Task: estimate the DFT (r2SCAN) result for Nb4Rh (Fmmm).
Answer: E_hull 111 meV per atom, cohesive energy of the solid 6.38 eV atom⁻¹, DOS at the Fermi level 1.09 per eV per atom, Sommerfeld parameter γ from the bare DOS at EF 12.90 mJ/(mol K²) and ρ_calc 9.20 g/cc

Task: estimate the DFT (r2SCAN) result for Sr3Au9Ga2 (Immm).
Answer: E_hull 53 meV per atom, cohesive energy of the solid 3.56 eV atom⁻¹, DOS at the Fermi level 0.34 per eV per atom, Sommerfeld parameter γ from the bare DOS at EF 11.2 mJ/(mol K²), ρ_calc 11.71 g/cc and SOC-corrected formation energy -0.569 eV atom⁻¹

Q: What does DFT (r2SCAN) give for Sc3Hf2In3 (Immm)?
A: The E_hull is 62 meV per atom, the cohesive energy of the solid is 4.36 eV atom⁻¹, the DOS at the Fermi level is 0.62 per eV per atom, the Sommerfeld parameter γ from the bare DOS at EF is 11.60 mJ/(mol K²), the ρ_calc is 7.75 g/cc and the SOC-corrected formation energy is -0.359 eV atom⁻¹.

Q: What does DFT (r2SCAN) give for Sc3VFe8 (R3m)?
A: The E_hull is 4 meV per atom, the cohesive energy of the solid is 4.66 eV atom⁻¹, the DOS at the Fermi level is 0.48 per eV per atom, the Sommerfeld parameter γ from the bare DOS at EF is 13.7 mJ/(mol K²) and the ρ_calc is 6.16 g/cc.

Q: What does DFT (r2SCAN) give for La₂AgSi₃ (Fmmm)?
A: The E_hull is 0.0 meV per atom, the cohesive energy of the solid is 4.87 eV atom⁻¹, the DOS at the Fermi level is 0.27 per eV per atom, the Sommerfeld parameter γ from the bare DOS at EF is 3.84 mJ/(mol K²) and the ρ_calc is 5.75 g/cc.

Task: estimate the DFT (r2SCAN) result for Pd₁₃Pt₃ (Amm2).
Answer: E_hull 4 meV per atom, cohesive energy of the solid 4.41 eV atom⁻¹, DOS at the Fermi level 1.37 per eV per atom, Sommerfeld parameter γ from the bare DOS at EF 51.8 mJ/(mol K²), ρ_calc 13.6 g/cc and SOC-corrected formation energy -0.020 eV atom⁻¹

Task: estimate the DFT (r2SCAN) result for LaCo4 (I4/mmm).
Answer: E_hull 87 meV per atom, cohesive energy of the solid 4.51 eV atom⁻¹, DOS at the Fermi level 0.67 per eV per atom, Sommerfeld parameter γ from the bare DOS at EF 7.90 mJ/(mol K²) and ρ_calc 7.79 g/cc

Task: estimate the DFT (r2SCAN) result for Mg₆PtBi₂ (P6̄2m).
Answer: E_hull 21 meV per atom, cohesive energy of the solid 2.71 eV atom⁻¹, DOS at the Fermi level 0.45 per eV per atom, Sommerfeld parameter γ from the bare DOS at EF 9.54 mJ/(mol K²), ρ_calc 6.10 g/cc and SOC-corrected formation energy -0.422 eV atom⁻¹

Q: What does DFT (r2SCAN) give for Ni₈Pt₆Cu (P1̄)?
A: The E_hull is 31 meV per atom, the cohesive energy of the solid is 5.10 eV atom⁻¹, the DOS at the Fermi level is 0.92 per eV per atom, the Sommerfeld parameter γ from the bare DOS at EF is 32.5 mJ/(mol K²), the ρ_calc is 14.83 g/cc and the SOC-corrected formation energy is -0.086 eV atom⁻¹.

Task: estimate the DFT (r2SCAN) result for Sc4RhZnGa2 (R-3m).
Answer: E_hull 28 meV per atom, cohesive energy of the solid 4.28 eV atom⁻¹, DOS at the Fermi level 0.49 per eV per atom, Sommerfeld parameter γ from the bare DOS at EF 9.28 mJ/(mol K²) and ρ_calc 5.61 g/cc

Task: estimate the DFT (r2SCAN) result for Nb₂Rh₅Al (Pbam).
Answer: E_hull 0.0 meV per atom, cohesive energy of the solid 6.18 eV atom⁻¹, DOS at the Fermi level 0.18 per eV per atom, Sommerfeld parameter γ from the bare DOS at EF 3.28 mJ/(mol K²) and ρ_calc 10.36 g/cc

Q: What does DFT (r2SCAN) give for MnRhPdZn (F4̄3m)?
A: The E_hull is 12 meV per atom, the cohesive energy of the solid is 4.08 eV atom⁻¹, the DOS at the Fermi level is 0.26 per eV per atom, the Sommerfeld parameter γ from the bare DOS at EF is 2.48 mJ/(mol K²) and the ρ_calc is 9.80 g/cc.

Task: estimate the DFT (r2SCAN) result for La₈Mg₃Co₂ (C2/m).
Answer: E_hull 90 meV per atom, cohesive energy of the solid 3.54 eV atom⁻¹, DOS at the Fermi level 0.84 per eV per atom, Sommerfeld parameter γ from the bare DOS at EF 25.7 mJ/(mol K²) and ρ_calc 5.61 g/cc

Q: What does r2SCAN+rVV10 give for YAg₂Te₃ (C2/m)?
A: The E_hull is 78 meV per atom, the cohesive energy of the solid is 3.70 eV atom⁻¹, the DOS at the Fermi level is 0.44 per eV per atom, the Sommerfeld parameter γ from the bare DOS at EF is 6.30 mJ/(mol K²), the ρ_calc is 6.46 g/cc and the SOC-corrected formation energy is -0.673 eV atom⁻¹.

Task: estimate the DFT (r2SCAN) result for Sr₂MgPt₄Si₃ (P4̄m2).
Answer: E_hull 52 meV per atom, cohesive energy of the solid 5.16 eV atom⁻¹, DOS at the Fermi level 0.54 per eV per atom, Sommerfeld parameter γ from the bare DOS at EF 12.6 mJ/(mol K²), ρ_calc 9.34 g/cc and SOC-corrected formation energy -0.940 eV atom⁻¹

Q: What does DFT (r2SCAN) give for Pd₃CuSb₈ (R3̄)?
A: The E_hull is 32 meV per atom, the cohesive energy of the solid is 3.27 eV atom⁻¹, the DOS at the Fermi level is 0.34 per eV per atom, the Sommerfeld parameter γ from the bare DOS at EF is 9.7 mJ/(mol K²), the ρ_calc is 8.17 g/cc and the SOC-corrected formation energy is -0.223 eV atom⁻¹.

Q: What does DFT (r2SCAN) give for Ti₄SnGeN₂ (P6̄m2)?
A: The E_hull is 56 meV per atom, the cohesive energy of the solid is 5.65 eV atom⁻¹, the DOS at the Fermi level is 0.62 per eV per atom, the Sommerfeld parameter γ from the bare DOS at EF is 11.76 mJ/(mol K²), the ρ_calc is 6.30 g/cc and the SOC-corrected formation energy is -1.223 eV atom⁻¹.

Task: estimate the DFT (r2SCAN) result for Ta₄Au (Fmmm).
Answer: E_hull 49 meV per atom, cohesive energy of the solid 7.10 eV atom⁻¹, DOS at the Fermi level 0.87 per eV per atom, Sommerfeld parameter γ from the bare DOS at EF 10.25 mJ/(mol K²), ρ_calc 17.16 g/cc and SOC-corrected formation energy -0.058 eV atom⁻¹

Q: What does r2SCAN+rVV10 give for La₄BiAsS₂ (P2/m)?
A: The E_hull is 57 meV per atom, the cohesive energy of the solid is 5.56 eV atom⁻¹, the DOS at the Fermi level is 0.41 per eV per atom, the Sommerfeld parameter γ from the bare DOS at EF is 7.76 mJ/(mol K²), the ρ_calc is 6.48 g/cc and the SOC-corrected formation energy is -1.975 eV atom⁻¹.

Task: estimate the DFT (r2SCAN) result for ScZnGa (P63/mmc).
Answer: E_hull 41 meV per atom, cohesive energy of the solid 3.36 eV atom⁻¹, DOS at the Fermi level 0.61 per eV per atom, Sommerfeld parameter γ from the bare DOS at EF 4.29 mJ/(mol K²) and ρ_calc 5.76 g/cc

Q: What does DFT (r2SCAN) give for MoAuAl₂ (P4/mmm)?
A: The E_hull is 58 meV per atom, the cohesive energy of the solid is 4.40 eV atom⁻¹, the DOS at the Fermi level is 0.26 per eV per atom, the Sommerfeld parameter γ from the bare DOS at EF is 2.40 mJ/(mol K²), the ρ_calc is 9.45 g/cc and the SOC-corrected formation energy is -0.355 eV atom⁻¹.

Q: What does DFT (r2SCAN) give for RhTi₂S₄ (C2/m)?
A: The E_hull is 13 meV per atom, the cohesive energy of the solid is 5.13 eV atom⁻¹, the DOS at the Fermi level is 0.53 per eV per atom, the Sommerfeld parameter γ from the bare DOS at EF is 8.75 mJ/(mol K²) and the ρ_calc is 4.69 g/cc.

Task: estimate the DFT (r2SCAN) result for Ti₃Mn₂Ag (P4/mmm).
Answer: E_hull 21 meV per atom, cohesive energy of the solid 3.98 eV atom⁻¹, DOS at the Fermi level 0.55 per eV per atom, Sommerfeld parameter γ from the bare DOS at EF 7.80 mJ/(mol K²) and ρ_calc 6.92 g/cc

Q: What does DFT (r2SCAN) give for MgAg₃Al₃ (R3̄)?
A: The E_hull is 50 meV per atom, the cohesive energy of the solid is 3.07 eV atom⁻¹, the DOS at the Fermi level is 0.24 per eV per atom, the Sommerfeld parameter γ from the bare DOS at EF is 3.99 mJ/(mol K²) and the ρ_calc is 5.39 g/cc.

Task: estimate the DFT (r2SCAN) result for Ca₄PdAgAu₂ (R3̄m).
Answer: E_hull 38 meV per atom, cohesive energy of the solid 3.42 eV atom⁻¹, DOS at the Fermi level 0.69 per eV per atom, Sommerfeld parameter γ from the bare DOS at EF 13.04 mJ/(mol K²), ρ_calc 6.85 g/cc and SOC-corrected formation energy -0.648 eV atom⁻¹

Q: What does DFT (r2SCAN) give for Sc₂PtAuGe₂ (P3m1)?
A: The E_hull is 2 meV per atom, the cohesive energy of the solid is 5.12 eV atom⁻¹, the DOS at the Fermi level is 0.28 per eV per atom, the Sommerfeld parameter γ from the bare DOS at EF is 4.02 mJ/(mol K²), the ρ_calc is 9.60 g/cc and the SOC-corrected formation energy is -0.975 eV atom⁻¹.

Task: estimate the DFT (r2SCAN) result for HfZr3S6 (C2/m).
Answer: E_hull 6 meV per atom, cohesive energy of the solid 5.96 eV atom⁻¹, DOS at the Fermi level 0.45 per eV per atom, Sommerfeld parameter γ from the bare DOS at EF 10.5 mJ/(mol K²), ρ_calc 5.27 g/cc and SOC-corrected formation energy -1.840 eV atom⁻¹

Q: What does DFT (r2SCAN) give for RhPd₂Pt₃ (P4/mmm)?
A: The E_hull is 1 meV per atom, the cohesive energy of the solid is 5.15 eV atom⁻¹, the DOS at the Fermi level is 1.41 per eV per atom, the Sommerfeld parameter γ from the bare DOS at EF is 19.98 mJ/(mol K²), the ρ_calc is 16.68 g/cc and the SOC-corrected formation energy is -0.042 eV atom⁻¹.

Q: What does DFT (r2SCAN) give for Ti₅Pd₄Pt (P4/mmm)?
A: The E_hull is 32 meV per atom, the cohesive energy of the solid is 5.19 eV atom⁻¹, the DOS at the Fermi level is 0.76 per eV per atom, the Sommerfeld parameter γ from the bare DOS at EF is 17.8 mJ/(mol K²), the ρ_calc is 9.26 g/cc and the SOC-corrected formation energy is -0.633 eV atom⁻¹.

Q: What does DFT (r2SCAN) give for VGe (P2₁3)?
A: The E_hull is 75 meV per atom, the cohesive energy of the solid is 4.54 eV atom⁻¹, the DOS at the Fermi level is 0.46 per eV per atom, the Sommerfeld parameter γ from the bare DOS at EF is 2.16 mJ/(mol K²) and the ρ_calc is 7.23 g/cc.

Q: What does DFT (r2SCAN) give for Sc₂Mo₃Si₄ (Pnma)?
A: The E_hull is 0.0 meV per atom, the cohesive energy of the solid is 5.59 eV atom⁻¹, the DOS at the Fermi level is 0.26 per eV per atom, the Sommerfeld parameter γ from the bare DOS at EF is 5.49 mJ/(mol K²) and the ρ_calc is 5.82 g/cc.

Q: What does DFT (r2SCAN) give for Y₆C₂Te₃S (C2/m)?
A: The E_hull is 2 meV per atom, the cohesive energy of the solid is 5.54 eV atom⁻¹, the DOS at the Fermi level is 0.34 per eV per atom, the Sommerfeld parameter γ from the bare DOS at EF is 9.6 mJ/(mol K²), the ρ_calc is 5.78 g/cc and the SOC-corrected formation energy is -1.396 eV atom⁻¹.